Ca3Ag2Zn2Sb4 (space group P-3m1, #164) was studied in r²SCAN+rVV10, where its Ca 3d contribution to N(EF) in states per eV per Ca atom equals 0.049, its Ag 4d contribution to N(EF) in states per eV per Ag atom equals 0.015, its Zn 3d contribution to N(EF) in states per eV per Zn atom equals 0.001, its Sb 5s contribution to N(EF) in states per eV per Sb atom equals 0.004 and its Sb 5p contribution to N(EF) in states per eV per Sb atom equals 0.065.
Within r²SCAN+rVV10, Ag5Br4F2 (space group C2/m, #12) is found to have an Ag 4d contribution to N(EF) in states per eV per Ag atom of 0.42, a Br 4p contribution to N(EF) in states per eV per Br atom of 0.60 and a F 2p contribution to N(EF) in states per eV per F atom of 0.23.
Within r2SCAN, CeTcIrSi2 (space group I-4m2, #119) is found to have a Ce 5d contribution to N(EF) in states per eV per Ce atom of 0.56, a Ce 4f contribution to N(EF) in states per eV per Ce atom of 1.29, a Tc 4d contribution to N(EF) in states per eV per Tc atom of 0.88, an Ir 5d contribution to N(EF) in states per eV per Ir atom of 0.23 and a Si 3p contribution to N(EF) in states per eV per Si atom of 0.18.
Within r2SCAN, CuZn2GaSe4 (space group R3m) is found to have a Cu 3d contribution to N(EF) in states per eV per Cu atom of 0.30, a Zn 3d contribution to N(EF) in states per eV per Zn atom of 0.002, a Ga 4s contribution to N(EF) in states per eV per Ga atom of 0.42, a Ga 4p contribution to N(EF) in states per eV per Ga atom of 0.21 and a Se 4p contribution to N(EF) in states per eV per Se atom of 0.20.
Within r²SCAN+rVV10, Rb2Cu2AuBr6 (space group C2/m, #12) is found to have a Cu 3d contribution to N(EF) in states per eV per Cu atom of 0.25, an Au 5d contribution to N(EF) in states per eV per Au atom of 0.55 and a Br 4p contribution to N(EF) in states per eV per Br atom of 0.20.
Within r2SCAN, ZrIrPt2 (space group P4/mmm) is found to have a Zr 4d contribution to N(EF) in states per eV per Zr atom of 0.13, an Ir 5d contribution to N(EF) in states per eV per Ir atom of 0.95 and a Pt 5d contribution to N(EF) in states per eV per Pt atom of 0.72.
BaAuBi (space group I41md, #109) was studied in r²SCAN+rVV10, where its Ba 5d contribution to N(EF) in states per eV per Ba atom equals 0.095, its Au 5d contribution to N(EF) in states per eV per Au atom equals 0.041, its Bi 6s contribution to N(EF) in states per eV per Bi atom equals 0.007 and its Bi 6p contribution to N(EF) in states per eV per Bi atom equals 0.18.
La2RuAl (space group P63cm) was studied in r2SCAN, where its La 5d contribution to N(EF) in states per eV per La atom equals 0.96, its La 4f contribution to N(EF) in states per eV per La atom equals 0.14, its Ru 4d contribution to N(EF) in states per eV per Ru atom equals 0.71 and its Al 3p contribution to N(EF) in states per eV per Al atom equals 0.74.
TaMnB (space group Pmma, #51) was studied in r2SCAN, where its Ta 5d contribution to N(EF) in states per eV per Ta atom equals 0.14, its Mn 3d contribution to N(EF) in states per eV per Mn atom equals 0.68 and its B 2p contribution to N(EF) in states per eV per B atom equals 0.055.
Within r²SCAN+rVV10, ordered TaSe0.5S1.5 (space group P-6m2, #187) is found to have a Ta 5d contribution to N(EF) in states per eV per Ta atom of 1.04, a Se 4p contribution to N(EF) in states per eV per Se atom of 0.15 and a S 3p contribution to N(EF) in states per eV per S atom of 0.14.
YRuAl (space group Pnma) was studied in r2SCAN, where its Y 4d contribution to N(EF) in states per eV per Y atom equals 0.37, its Ru 4d contribution to N(EF) in states per eV per Ru atom equals 0.51 and its Al 3p contribution to N(EF) in states per eV per Al atom equals 0.35.
MnCo4 (space group I4/m, #87) was studied in r2SCAN, where its Mn 3d contribution to N(EF) in states per eV per Mn atom equals 0.41 and its Co 3d contribution to N(EF) in states per eV per Co atom equals 0.61.
Rb7N12Se (space group R-3, #148) was studied in r2SCAN, where its N 2p contribution to N(EF) in states per eV per N atom equals 0.57 and its Se 4p contribution to N(EF) in states per eV per Se atom equals 0.072.
Pd2Pt3Ga (space group C2/m, #12) was studied in r2SCAN, where its Pd 4d contribution to N(EF) in states per eV per Pd atom equals 1.16, its Pt 5d contribution to N(EF) in states per eV per Pt atom equals 1.00, its Ga 4s contribution to N(EF) in states per eV per Ga atom equals 0.087 and its Ga 4p contribution to N(EF) in states per eV per Ga atom equals 0.13.
Within r2SCAN, Mg2Ir2Ge (space group Immm, #71) is found to have an Ir 5d contribution to N(EF) in states per eV per Ir atom of 0.51, a Ge 4s contribution to N(EF) in states per eV per Ge atom of 0.063 and a Ge 4p contribution to N(EF) in states per eV per Ge atom of 0.30.
CaMg7 (space group Fm-3m) was studied in r2SCAN, where its Ca 3d contribution to N(EF) in states per eV per Ca atom equals 1.07.
Ca2InSi2 (space group Cmmm) was studied in r2SCAN, where its Ca 3d contribution to N(EF) in states per eV per Ca atom equals 0.30, its In 5s contribution to N(EF) in states per eV per In atom equals 0.099, its In 5p contribution to N(EF) in states per eV per In atom equals 0.39 and its Si 3p contribution to N(EF) in states per eV per Si atom equals 0.25.
Within r2SCAN, HfNi5P (space group P4/mmm, #123) is found to have a Hf 5d contribution to N(EF) in states per eV per Hf atom of 0.34, a Ni 3d contribution to N(EF) in states per eV per Ni atom of 0.47 and a P 3p contribution to N(EF) in states per eV per P atom of 0.40.
Within r2SCAN, Sc3ZrRh4 (space group R-3m, #166) is found to have a Sc 3d contribution to N(EF) in states per eV per Sc atom of 0.43, a Zr 4d contribution to N(EF) in states per eV per Zr atom of 0.71 and a Rh 4d contribution to N(EF) in states per eV per Rh atom of 0.59.
YAg2Al2 (space group P4/nmm) was studied in r2SCAN, where its Y 4d contribution to N(EF) in states per eV per Y atom equals 0.93, its Ag 4d contribution to N(EF) in states per eV per Ag atom equals 0.071 and its Al 3p contribution to N(EF) in states per eV per Al atom equals 0.46.
Y3GeC (space group Cmcm) was studied in r2SCAN, where its Y 4d contribution to N(EF) in states per eV per Y atom equals 0.49, its Ge 4s contribution to N(EF) in states per eV per Ge atom equals 0.010, its Ge 4p contribution to N(EF) in states per eV per Ge atom equals 0.21 and its C 2p contribution to N(EF) in states per eV per C atom equals 0.053.
Within r2SCAN, Sr6In5Al (space group Cmmm, #65) is found to have a Sr 4d contribution to N(EF) in states per eV per Sr atom of 0.38, an In 5s contribution to N(EF) in states per eV per In atom of 0.047, an In 5p contribution to N(EF) in states per eV per In atom of 0.55 and an Al 3p contribution to N(EF) in states per eV per Al atom of 0.60.
Within r2SCAN, CoPt3Ge4 (space group Pm, #6) is found to have a Co 3d contribution to N(EF) in states per eV per Co atom of 0.48, a Pt 5d contribution to N(EF) in states per eV per Pt atom of 0.16, a Ge 4s contribution to N(EF) in states per eV per Ge atom of 0.048 and a Ge 4p contribution to N(EF) in states per eV per Ge atom of 0.15.
Ba5Sb2P (space group C2/c, #15) was studied in r²SCAN+rVV10, where its Ba 5d contribution to N(EF) in states per eV per Ba atom equals 0.039, its Sb 5s contribution to N(EF) in states per eV per Sb atom equals 0.003, its Sb 5p contribution to N(EF) in states per eV per Sb atom equals 0.013 and its P 3p contribution to N(EF) in states per eV per P atom equals 0.011.
Within r2SCAN, LaY2Ga6 (space group P6/mmm, #191) is found to have a La 5d contribution to N(EF) in states per eV per La atom of 0.75, a La 4f contribution to N(EF) in states per eV per La atom of 0.058, an Y 4d contribution to N(EF) in states per eV per Y atom of 0.75, a Ga 4s contribution to N(EF) in states per eV per Ga atom of 0.011 and a Ga 4p contribution to N(EF) in states per eV per Ga atom of 0.17.
Ta2V4In3C3 (space group C2/c, #15) was studied in r2SCAN, where its Ta 5d contribution to N(EF) in states per eV per Ta atom equals 0.45, its V 3d contribution to N(EF) in states per eV per V atom equals 1.12, its In 5s contribution to N(EF) in states per eV per In atom equals 0.010, its In 5p contribution to N(EF) in states per eV per In atom equals 0.14 and its C 2p contribution to N(EF) in states per eV per C atom equals 0.054.
Th4SiPTe2 (space group P2/m, #10) was studied in r²SCAN+rVV10, where its Th 6d contribution to N(EF) in states per eV per Th atom equals 0.83, its Th 5f contribution to N(EF) in states per eV per Th atom equals 0.36, its Si 3p contribution to N(EF) in states per eV per Si atom equals 0.055, its P 3p contribution to N(EF) in states per eV per P atom equals 0.035, its Te 5s contribution to N(EF) in states per eV per Te atom equals 0.004 and its Te 5p contribution to N(EF) in states per eV per Te atom equals 0.061.
Within r²SCAN+rVV10, YSc3Te2 (space group C2/m, #12) is found to have an Y 4d contribution to N(EF) in states per eV per Y atom of 0.47, a Sc 3d contribution to N(EF) in states per eV per Sc atom of 0.61, a Te 5s contribution to N(EF) in states per eV per Te atom of 0.004 and a Te 5p contribution to N(EF) in states per eV per Te atom of 0.039.
Within r2SCAN, La3Zn8Al3 (space group Immm, #71) is found to have a La 5d contribution to N(EF) in states per eV per La atom of 1.24, a La 4f contribution to N(EF) in states per eV per La atom of 0.096, a Zn 3d contribution to N(EF) in states per eV per Zn atom of 0.013 and an Al 3p contribution to N(EF) in states per eV per Al atom of 0.37.
Y2Zn2Te (space group P-6m2, #187) was studied in r2SCAN, where its Y 4d contribution to N(EF) in states per eV per Y atom equals 1.01, its Zn 3d contribution to N(EF) in states per eV per Zn atom equals 0.015, its Te 5s contribution to N(EF) in states per eV per Te atom equals 0.009 and its Te 5p contribution to N(EF) in states per eV per Te atom equals 0.050.
Ni5GeAs2 (space group Immm, #71) was studied in r2SCAN, where its Ni 3d contribution to N(EF) in states per eV per Ni atom equals 0.68, its Ge 4s contribution to N(EF) in states per eV per Ge atom equals 0.043, its Ge 4p contribution to N(EF) in states per eV per Ge atom equals 0.39, its As 4s contribution to N(EF) in states per eV per As atom equals 0.082 and its As 4p contribution to N(EF) in states per eV per As atom equals 0.38.
Sc2Co2Zn (space group C2/c, #15) was studied in r2SCAN, where its Sc 3d contribution to N(EF) in states per eV per Sc atom equals 0.49, its Co 3d contribution to N(EF) in states per eV per Co atom equals 0.51 and its Zn 3d contribution to N(EF) in states per eV per Zn atom equals 0.011.